Calculated properties

- Mg$_4$YCu$_2$ in R$\bar{3}$m: DFT-r2SCAN volume of the conventional unit cell (hexagonal axes, Z = 3) 413.9 Å³
- WRuNi$_2$ in I$\bar{4}$m2: r²SCAN+rVV10 cell volume V (Z = 2) 99.62 Å³
- simple cubic Bi in Pm-3m: DFT (LDA) unit-cell volume 33.09 Å³, number of atoms in the cell 1
- Al$_4$P$_3$As in Cm: MACE-MPA-0 (machine-learned potential) volume of the unit cell (16 atoms) 340.3 Å³, volume per atom 21.27 Å³
- Ca$_3$Al$_2$O$_6$ in I4/mmm: DFT-r2SCAN cell volume V (Z = 2) 252.3 Å³
- GdPt$_2$B in P6$_2$22: DFT-r2SCAN unit cell volume (Z = 3) 198.5 Å³
- Sr3Ag2Zn2P4 in P-3m1: DFT-r2SCAN unit-cell volume (11 atoms) 245.2 Å³
- trirutile LiMgFeF$_6$ in P4$_2$nm: PBE+U unit cell volume (18 atoms) 205.0 Å³, volume per atom 11.39 Å³
- Mg$_3$Fe$_2$H$_{14}$ in P$\bar{4}$: DFT-r2SCAN cell volume 133.0 Å³, number of formula units Z 1, volume per atom 7.000 Å³
- BaSr$_2$CaS$_4$ in Cmmm: WC unit cell volume 431.1 Å³, number of atoms in the cell 16, volume per atom 26.94 Å³
- Hf3Zr2C5 in Immm: SevenNet-l3i5 (machine-learned potential) unit cell volume 256.5 Å³, number of formula units Z 2, volume per atom 12.82 Å³
- mullite-type Bi$_2$Al$_4$O$_9$: DFT-r2SCAN cell volume 358.2 Å³, number of atoms in the cell 30